Crystal  Space group  Theory  Result
Np(OH)2Cl  P2_1/m, No. 11  r2SCAN meta-GGA  nearest neighbours (O–H) 0.97 Å; nearest neighbours (Np–O) 2.41 Å; nearest neighbours (H–Cl) 2.54 Å
Ba2AlS4  P2_1/m, No. 11  r²SCAN+rVV10  nearest neighbours (Al–S) 2.21 Å; nearest neighbours (Ba–S) 3.09 Å
Nb4C2BiS  P-6m2, No. 187  r2SCAN meta-GGA  nearest neighbours (Nb–C) 2.19 Å; nearest neighbours (Nb–S) 2.61 Å; nearest neighbours (Nb–Bi) 3.04 Å
CuMgPt2O6  Cmmm, No. 65  r²SCAN+U  nearest neighbours (Cu–O) 1.90 Å; nearest neighbours (Pt–O) 2.01 Å; nearest neighbours (Mg–O) 2.13 Å
BaIr4In12  Im-3m, No. 229  r2SCAN meta-GGA  nearest neighbours (Ir–In) 2.58 Å; nearest neighbours (Ba–In) 3.78 Å
Ni5Ir  Cmmm, No. 65  r2SCAN meta-GGA  nearest neighbours (Ni–Ni) 2.46 Å; nearest neighbours (Ni–Ir) 2.52 Å
Sr4Cu3Ga  Pmm2  r2SCAN meta-GGA  nearest neighbours (Cu–Cu) 2.49 Å; nearest neighbours (Cu–Ga) 2.49 Å; nearest neighbours (Sr–Cu) 3.12 Å; nearest neighbours (Sr–Ga) 3.20 Å
Y2RhZn2  C2/c, No. 15  r2SCAN meta-GGA  nearest neighbours (Rh–Zn) 2.59 Å; nearest neighbours (Y–Rh) 2.89 Å
Li2La3Pb4  C2/m, No. 12  r2SCAN meta-GGA  nearest neighbours (Li–Pb) 2.76 Å; nearest neighbours (Li–La) 3.24 Å; nearest neighbours (La–Pb) 3.36 Å
AcV3O9  C222_1, No. 20  r2SCAN meta-GGA  nearest neighbours (V–O) 1.64 Å; nearest neighbours (Ac–O) 2.55 Å
KCl2  C2/m, No. 12  r²SCAN+rVV10  nearest neighbours (Cl–Cl) 2.12 Å; nearest neighbours (K–Cl) 3.08 Å
C6H10Cl4N2Pt  P21/c  r²SCAN+rVV10  nearest neighbours (H–C) 1.09 Å; nearest neighbours (N–C) 1.15 Å; nearest neighbours (N–Pt) 1.95 Å; nearest neighbours (Pt–Cl) 2.33 Å
Bi2AuPuO8  P-1, No. 2  r²SCAN+U  nearest neighbours (Pu–O) 1.84 Å; nearest neighbours (Au–O) 2.00 Å; nearest neighbours (Bi–O) 2.17 Å
Ag3FeBr6  P2_1, No. 4  r²SCAN+U+rVV10  nearest neighbours (Fe–Br) 2.34 Å; nearest neighbours (Ag–Br) 2.64 Å
SrLa4Y3Te8  R-3m, No. 166  r²SCAN+rVV10  nearest neighbours (Y–Te) 3.10 Å; nearest neighbours (Sr–Te) 3.17 Å; nearest neighbours (La–Te) 3.19 Å
BaPuCl6  R-3, No. 148  r²SCAN+rVV10  nearest neighbours (Pu–Cl) 2.60 Å; nearest neighbours (Ba–Cl) 3.08 Å